Within PET-OMat-S+D3(BJ) (machine-learned potential), monoclinic AuLiTe4 [P2/c] is found to have a volume of the conventional unit cell of 324.1 Å³ and a number of atoms in the cell of 12. Within PBE, hexagonal CaPd5 [P6/mmm] is found to have a unit-cell volume of 110.5 Å³, a number of formula units Z of 1 and a volume per atom of 18.41 Å³. Within TPSS, rock-salt PbTe [Fm-3m] is found to have a cell volume V (Z = 4) of 279.0 Å³ and a volume per atom of 34.87 Å³. Within r2SCAN+rVV10, monoclinic ErTmAg2S4 [P2/m] is found to have a cell volume (8 atoms) of 164.7 Å³. Within LDA, orthorhombic MgSnPAs [I212121] is found to have a unit cell volume of 407.2 Å³ and a number of atoms in the cell of 16. TlH2PO4 [P21] was studied in r2SCAN+rVV10, where its unit cell volume (Z = 2) equals 201.6 Å³. Within PBE, ZrTaSe2Te2 [P2/m] is found to have a unit cell volume of 171.5 Å³ and a number of formula units Z of 1. Within r2SCAN+D3(BJ), C3HClS3 [P21/c] is found to have a volume of the conventional unit cell (32 atoms) of 569.8 Å³ and a volume per atom of 17.81 Å³. tetragonal CsRbLi2S2 [P4mm] was studied in SG4, where its unit cell volume (6 atoms) equals 145.3 Å³. cubic PdIn [P213] was studied in PBEsol, where its cell volume V (Z = 4) equals 140.0 Å³. Within r2SCAN, orthorhombic La2Ni4AsPN2 [Amm2] is found to have a cell volume V of 282.8 Å³, a number of formula units Z of 2 and a volume per atom of 14.14 Å³. trigonal In3AlAs2Sb2 [P3m1] was studied in mBEEF, where its volume of the conventional unit cell (8 atoms) equals 241.4 Å³ and its volume per atom equals 30.17 Å³. hexagonal YAu2Ga3 [P6/mmm] was studied in AM05, where its cell volume V equals 110.2 Å³, its number of formula units Z equals 1 and its volume per atom equals 18.37 Å³. Within PBEsol, orthorhombic RuIn2 [Fddd] is found to have a unit cell volume of 429.1 Å³ and a number of atoms in the cell of 24. Within r2SCAN, tetragonal In3Te2S [I4/mmm] is found to have a unit cell volume of 334.6 Å³ and a number of formula units Z of 2. hexagonal ThTc3B2 [P6/mmm] was studied in r2SCAN, where its unit cell volume equals 84.72 Å³, its number of formula units Z equals 1 and its volume per atom equals 14.12 Å³.